DFT results

With DFT-r2SCAN, we obtain for Ca2Pd6Te (calcium palladium telluride) (space group No. 12) a reflectivity (450 nm) of 48 %, a reflectivity (550 nm) of 48 %, a reflectivity (633 nm) of 49 % and a reflectivity (650 nm) of 51 %.
With DFT-r2SCAN, we obtain for Mn2O2Se (space group I4/mmm) a reflectivity (450 nm) of 53 %, a reflectivity (550 nm) of 65 %, a reflectivity (633 nm) of 68 % and a reflectivity (650 nm) of 68 %.
With DFT-r2SCAN, we obtain for VCrC (space group P3m1) a reflectivity (450 nm) of 57 %, a reflectivity (550 nm) of 60 %, a reflectivity (633 nm) of 59 % and a reflectivity (650 nm) of 59 %.
Calculations on HoNiSn intermetallic (space group No. 62) with DFT-r2SCAN yield a reflectivity (450 nm) of 43 %, a reflectivity (550 nm) of 42 %, a reflectivity (633 nm) of 49 % and a reflectivity (650 nm) of 49 %.
With DFT-r2SCAN, we obtain for BaTiPt intermetallic (space group No. 129) a reflectivity (450 nm) of 38 %, a reflectivity (550 nm) of 47 %, a reflectivity (633 nm) of 43 % and a reflectivity (650 nm) of 44 %.
With DFT-r2SCAN, we obtain for Au5Ge2Sb2 (space group No. 12) a reflectivity (450 nm) of 58 %, a reflectivity (550 nm) of 61 %, a reflectivity (633 nm) of 61 % and a reflectivity (650 nm) of 61 %.
With DFT-r2SCAN, we obtain for CaU3P4 (calcium uranium phosphide) (space group No. 65) a reflectivity (450 nm) of 35 %, a reflectivity (550 nm) of 33 %, a reflectivity (633 nm) of 32 % and a reflectivity (650 nm) of 33 %.
With DFT-r2SCAN, we obtain for Ti3Ni2Rh2 intermetallic (space group No. 12) a reflectivity (450 nm) of 58 %, a reflectivity (550 nm) of 57 %, a reflectivity (633 nm) of 59 % and a reflectivity (650 nm) of 59 %.
Calculations on MgTa3Ru4 intermetallic (space group No. 47) with DFT-r2SCAN yield a reflectivity (450 nm) of 56 %, a reflectivity (550 nm) of 52 %, a reflectivity (633 nm) of 53 % and a reflectivity (650 nm) of 52 %.
With DFT-r2SCAN, we obtain for Ti2CrGa intermetallic (space group No. 123) a reflectivity (450 nm) of 58 %, a reflectivity (550 nm) of 53 %, a reflectivity (633 nm) of 51 % and a reflectivity (650 nm) of 51 %.
With DFT-r2SCAN, we obtain for SrCa2 intermetallic (space group No. 129) a reflectivity (450 nm) of 65 %, a reflectivity (550 nm) of 76 %, a reflectivity (633 nm) of 73 % and a reflectivity (650 nm) of 73 %.
Calculations on La2IrGa3 (space group Fmmm) with DFT-r2SCAN yield a reflectivity (450 nm) of 45 %, a reflectivity (550 nm) of 40 %, a reflectivity (633 nm) of 50 % and a reflectivity (650 nm) of 52 %.